crystal & symmetry & theory & result \\
\hline
MgSc$_{2}$Hf & P4/mmm & r²SCAN+SOC & cell volume (Z = 1) 93.54 Å³ \\
RuAl$_{2}$ & Pnma & vdW-DF2 & conventional cell volume (12 atoms) 177.4 Å³ \\
AuAg$_{3}$ & P$\bar{6}$m2 & DFT (PBEsol) & volume of the unit cell 67.25 Å³; number of atoms in the cell 4 \\
NaLuTe2 & R-3m & DFT-LDA & unit-cell volume (hexagonal axes, Z = 3) 339.8 Å³ \\
Ga$_{2}$S$_{3}$ & P$\bar{3}$1m & rev-vdW-DF2 & conventional cell volume (Z = 4) 421.0 Å³ \\
Ge$_{2}$C$_{3}$ & R3m & DFT (PBEsol) & volume of the conventional unit cell (hexagonal axes) 322.6 Å³; number of formula units Z 6 \\
TaNiSi & Pnma & r2SCAN meta-GGA & volume of the unit cell (Z = 4) 158.9 Å³ \\
NiAs-type CrSb & - & SevenNet-l3i5 (machine-learned potential) & unit-cell volume (4 atoms) 81.94 Å³ \\
TlIn$_{3}$S$_{5}$ & C2/m & r2SCAN meta-GGA & unit cell volume 875.5 Å³; number of formula units Z 4 \\
Y$_{3}$Th$_{12}$P$_{16}$ & Im$\bar{3}$m & r2SCAN meta-GGA & unit cell volume 1595 Å³; number of formula units Z 2 \\
Sr$_{2}$ZnNBi & P2$_{1}$/m & HSE06 hybrid DFT & conventional cell volume (10 atoms) 259.8 Å³; volume per atom 25.98 Å³ \\
Co$_{3}$O$_{2}$(BO$_{3}$) & Pbam & r²SCAN+U & volume of the unit cell 331.6 Å³; number of atoms in the cell 36; volume per atom 9.210 Å³ \\